Computed values

Within MS-B86bl, HfCo2Sn (Pm-3m) (remark: doubtful) is found to have a density of states within about 0.4 eV of the Fermi level of 0.261 states/eV per atom.

Within r2SCAN, Ni2B (I4/mcm) (at 600 K) is found to have a frequency below which heat is carried (50%) of 124 cm-1 and a frequency below which heat is carried (90%) of 258 cm-1.

Sr2Pd3AuAs4 (P-4m2) was studied in r2SCAN, where its elastic constant (C11) equals 131 GPa, its elastic constant (C12) equals 58.8 GPa, its elastic constant (C13) equals 79.3 GPa, its elastic constant (C33) equals 142 GPa, its elastic constant (C44) equals 36.8 GPa and its elastic constant (C66) equals 20.4 GPa.

Within r2SCAN, Sc2IrIn (P4/mmm) is found to have a net moment of 0.00 μB per atom.